We ran LDA on trigonal GaVCGe in P3m1 (remark: another spin order may be lower) and found that its magnetic moment is 0.51 μB/formula unit.

We ran r2SCAN on tetragonal MgTa in P4/nmm and found that its magnetic moment is 0.00 μB/formula unit.

When rhombohedral Cr2Ir2C in R-3m is calculated with r2SCAN, the magnetic moment is 0.00 μB/formula unit.

When tetragonal Li2TiBr2Cl4 in P42/mnm is calculated with r2SCAN, the magnetic moment is 0.00 μB/formula unit.

When orthorhombic TiAlS3 in Pnma is calculated with SOGGA (remark: another spin order may be lower), the magnetic moment is 1.0 μB/formula unit.

When Li2SnSe3 in P6322 is calculated with r2SCAN+rVV10, the magnetic moment is 0.00 μB/formula unit.

We ran HSE06 on monoclinic LiMnF4 in P21/c and found that its magnetic moment is 0.00 μB/formula unit.

We ran r2SCAN on CaRh3Ga2 in P6/mmm and found that its magnetic moment is 0.00 μB/formula unit.

We ran r2SCAN+rVV10 on tetragonal CoCd3 in I4/mmm and found that its magnetic moment is 0.00 μB/formula unit.

When tetragonal CaCdO2 in P4/mmm is calculated with r2SCAN, the magnetic moment is 0.00 μB/formula unit.

We ran r2SCAN+rVV10 on trigonal Ru2Ir3Pt2B5 in P3m1 and found that its magnetic moment is 0.00 μB/formula unit.

When monoclinic SrAlSiN3 in Cc is calculated with r2SCAN, the magnetic moment is 0.00 μB/formula unit.

We ran PBEsol on cubic V3Al in Pm-3n (remark: the magnetic order is undecided) and found that its magnetic moment is 0.59 μB/formula unit.

When Fe2O3 in Cmc21 is calculated with PBE+U, the magnetic moment is 0.00 μB/formula unit.

We ran PBEsol on rutile NiF2 (remark: not the ground state) and found that its magnetic moment is 2.00 μB/formula unit.

We ran r2SCAN on tetragonal Th2SnN2 in I4/mmm and found that its magnetic moment is 0.00 μB/formula unit.

We ran LDA on VSn2S5Se in P3m1 (remark: another spin order may be lower) and found that its magnetic moment is 1.02 μB/formula unit.

When Pr5Bi4Te in R-3m is calculated with rev-vdW-DF2 (remark: 4f moments left out), the magnetic moment is 0.00 μB/formula unit.

We ran r2SCAN on NaTlPb2F6 in P3m1 and found that its magnetic moment is 0.00 μB/formula unit.

When In2PbSn2 in Cmcm is calculated with r2SCAN, the magnetic moment is 0.00 μB/formula unit.

We ran HSE06 on Ru7Ir in P4/mmm (remark: another spin order may be lower) and found that its magnetic moment is 7.69 μB/formula unit.

When Li5VSi2O8 in C2 is calculated with r2SCAN+U (remark: the magnetic order is undecided), the magnetic moment is 2.00 μB/formula unit.

When tetragonal Co5Pd4 in I4/mmm is calculated with rSCAN (remark: another spin order may be lower), the magnetic moment is 10.95 μB/formula unit.

When rhombohedral TlLaS2 in R-3m is calculated with r2SCAN+rVV10, the magnetic moment is 0.00 μB/formula unit.